Simulation summary

r2SCAN+rVV10 gives Cs2 Cu1 Nb1 Te4 (Fddd) a Te-site Vzz of 12.4 ×10²¹ V/m² and an EFG asymmetry parameter η at the Te site of 0.42.

r2SCAN+rVV10 predicts that C6H9N3O5S (Cc) has an electron density-of-states effective mass of 9.2 mₑ, an effective conduction band density of states (300 K) of 7e+20 per cm³, an energy distance from the lowest conduction band to the next of 0.00 eV, a hole effective mass of 43 mₑ, a DOS effective mass m*_DOS (holes) of 18 mₑ and an effective DOS Nv (T = 300 K) of 2e+21 per cm³.

r2SCAN predicts that Nb4 Zn3 (P6/mmm) has an average volume per atom of 16.1 Å^3/atom.

r2SCAN predicts that Al1 Mg8 Zn2 (Immm) has an elastic modulus c11 of 97.1 GPa, an elastic modulus c12 of 36.4 GPa, an elastic modulus c13 of 12.9 GPa, an elastic modulus c22 of 62.8 GPa, an elastic modulus c23 of 36.6 GPa and an elastic modulus c33 of 90.4 GPa.

PBEsol+DMFT gives Ga1 Ni1 O6 Si2 (R3) (R3 ordered phase, 23% dissimilar pairs) a highest long-lived on-site d-electron moment in the paramagnetic (PM) phase of 1.864 μ_B and a maximum instantaneous local moment of a d shell of 1.904 μ_B.

r2SCAN gives Al1 N8 Ti7 (Fm-3m) an average QTAIM atomic volume of Al of 3.4 Å^3, an average QTAIM atomic volume of Ti of 7.7 Å^3 and an average QTAIM atomic volume of N of 11.6 Å^3.

r2SCAN predicts that Ga3 La2 Pt4 Sb1 (P-4m2) has a Fermi-level DOS projected onto La 5d orbitals (per eV per La atom) of 0.74, a Fermi-level DOS projected onto La 4f orbitals (per eV per La atom) of 0.078, a Fermi-level DOS projected onto Pt 5d orbitals (per eV per Pt atom) of 0.29, a Fermi-level DOS projected onto Ga 4s orbitals (per eV per Ga atom) of 0.065, a Fermi-level DOS projected onto Ga 4p orbitals (per eV per Ga atom) of 0.47 and a Fermi-level DOS projected onto Sb 5s orbitals (per eV per Sb atom) of 0.052.

r2SCAN+U gives Cs23 O35 Ti12 (Cm) a calculated smallest direct gap of 0.46 eV.